At the a dielectric-dependent hybrid + spin-orbit coupling level, the LaAl0.25Sc0.75O3–KTaO3 heterointerface (substrate: SrTiO3(001)) (remark: this method failed a lab check: barrier for electrons) shows a barrier height for electrons going from LaAl0.25Sc0.75O3 to KTaO3 of -2.719 eV. At the a dielectric-dependent hybrid + spin-orbit coupling level, the β-Al0.75In0.5Ga0.75O3–β-Ga2O3 heterointerface (substrate: β-Ga2O3(−201)) shows a barrier height for electrons going from β-Al0.75In0.5Ga0.75O3 to β-Ga2O3 of -0.180 eV, a calculated band gap E_g of β-Al0.75In0.5Ga0.75O3 of 4.969 eV and a calculated band gap E_g of β-Ga2O3 of 5.050 eV. At the HSE06 + spin-orbit coupling level, In0.8125Al0.1875As/In0.8125Ga0.1875As0.8125Sb0.1875 on InAs(001) shows a barrier height for electrons going from In0.8125Al0.1875As to In0.8125Ga0.1875As0.8125Sb0.1875 of -0.192 eV, a barrier height for holes going from In0.8125Al0.1875As to In0.8125Ga0.1875As0.8125Sb0.1875 of -0.219 eV, a calculated band gap E_g of In0.8125Al0.1875As of 0.589 eV and a calculated band gap E_g of In0.8125Ga0.1875As0.8125Sb0.1875 of 0.178 eV.